[r²SCAN] Au₂CrNi (I4̄m2): total spin moment = 0.03 μB per formula unit
[r2SCAN+D4] L12 Rh₃Ta: net magnetic moment = 0.00 μB per formula unit